Computed values

Task: estimate the r2SCAN with HSE06 band edges result for Nb_Mo in majindeite (Mg2Mo3O8).
Answer: trap level E_t − E_v (0/+1) 1.05 eV, trap depth E_c − E_t (0/+1) 1.94 eV, trap level E_t − E_v (-1/0) 1.81 eV and trap depth E_c − E_t (-1/0) 1.17 eV